Crystal & Symmetry & System & Method & Result & measured \\
\hline
hexagonal titanium monoxide & P$\bar{6}$2m & under biaxial strain of -1.6% in the (10$\bar{1}$0) plane & r2SCAN & lowest optical phonon at the zone centre (negative if imaginary) 259.3 cm⁻¹ & - \\
NiAl4Ga & P4/mmm & - & PBEsol & lowest optical phonon at the zone centre (negative if imaginary) 146.8 cm⁻¹ & - \\
rhombohedral Ag$_{5}$Sn & R32 & - & HSE06 & lowest optical phonon at the zone centre (negative if imaginary) 64.84 cm⁻¹ & - \\
rhombohedral LiScAlBiO$_{6}$ & R3 & -3% strain applied along the [1$\bar{1}$00] axis & PBEsol & lowest optical phonon at the zone centre (negative if imaginary) 167.6 cm⁻¹; mean electronic relative permittivity 5.244; long-wavelength refractive index (mean over directions) 2.290 & - \\
cubic Ru$_{2}$Si & Fm$\bar{3}$m & - & CHGNet 0.3.0 (machine-learned potential) & lowest optical phonon at the zone centre (negative if imaginary) 140.2 cm⁻¹ & - \\
rhombohedral Ge$_{2}$Sn$_{3}$ & R3m & - & r2SCAN & lowest optical phonon at the zone centre (negative if imaginary) 31.13 cm⁻¹ & - \\
rhombohedral ZnSnS$_{3}$ & R$\bar{3}$ & - & r2SCAN+D3(BJ) & lowest optical phonon at the zone centre (negative if imaginary) 72.55 cm⁻¹ & - \\
rhombohedral IrPtNiSi3 & R3m & in the CoPtNiSi3 lattice & r2SCAN & lowest optical phonon at the zone centre (negative if imaginary) 88.91 cm⁻¹ & - \\
tetragonal AgNi$_{7}$ & P4/mmm & - & SevenNet-l3i5 (machine-learned potential) & lowest optical phonon at the zone centre (negative if imaginary) 65.78 cm⁻¹ & - \\
Ba2NF & R-3m & at 4 GPa & r2SCAN & lowest optical phonon at the zone centre (negative if imaginary) 69.84 cm⁻¹ & - \\
W2Ta3Ni & P4/mmm & - & PBEsol & lowest optical phonon at the zone centre (negative if imaginary) 69.13 cm⁻¹ & - \\
tetragonal ScSbSe & P4/nmm & - & PBEsol & lowest optical phonon at the zone centre (negative if imaginary) 47.32 cm⁻¹ & - \\
rhombohedral lithium aluminum disulfide & R$\bar{3}$m & - & PBEsol+U & lowest optical phonon at the zone centre (negative if imaginary) -155.2 cm⁻¹ & - \\
ordered NaAlS0.5Te0.5Se & C2, monoclinic & - & r2SCAN & lowest optical phonon at the zone centre (negative if imaginary) 58.96 cm⁻¹; mean electronic relative permittivity 4.451; long-wavelength refractive index (mean over directions) 2.110 & - \\
Bi2S3 & R-3c & +0.8% uniaxial strain along [0001] & PBEsol & lowest optical phonon at the zone centre (negative if imaginary) 44.24 cm⁻¹ & - \\
hexagonal sodium hydride & P6$_{3}$/mmc & - & r2SCAN & lowest optical phonon at the zone centre (negative if imaginary) 115.0 cm⁻¹; mean electronic relative permittivity 2.885; long-wavelength refractive index (mean over directions) 1.699; birefringence (extraordinary less ordinary index) -0.020 & NaH (Fm-3m): refractive index = 1.47 (at 589 nm, 298 K) \\
trigonal Ag$_{2}$GeSTe$_{2}$ & P3m1 & - & PBEsol & lowest optical phonon at the zone centre (negative if imaginary) -27.94 cm⁻¹ & - \\
tetragonal WMoRh$_{2}$ & P4/mmm & - & SOGGA & lowest optical phonon at the zone centre (negative if imaginary) 130.7 cm⁻¹ & - \\
K2AgSbO4 & I-4 & - & r2SCAN & lowest optical phonon at the zone centre (negative if imaginary) -30.97 cm⁻¹ & - \\
ZnSnSb2 & I-42d & +2.4% biaxial strain in the (001) plane & r2SCAN & lowest optical phonon at the zone centre (negative if imaginary) 50.71 cm⁻¹ & - \\
cubic LiAg$_{3}$TiSe$_{4}$ & P$\bar{4}$3m & - & PBEsol & lowest optical phonon at the zone centre (negative if imaginary) 32.99 cm⁻¹; mean electronic relative permittivity 6.898; long-wavelength refractive index (mean over directions) 2.626; birefringence (extraordinary less ordinary index) 0.000 & - \\
AgSnSb & F-43m & +0.75% uniaxial strain along [001] & r2SCAN & lowest optical phonon at the zone centre (negative if imaginary) 37.74 cm⁻¹ & - \\
tetragonal In$_{2}$Al$_{2}$P$_{3}$As & P$\bar{4}$m2 & +1.5% strain applied along the [110] axis & PET-MAD-S 1.6 (machine-learned potential) & lowest optical phonon at the zone centre (negative if imaginary) 52.79 cm⁻¹ & - \\
VP & I41md & - & HSEsol & lowest optical phonon at the zone centre (negative if imaginary) 246.6 cm⁻¹ & - \\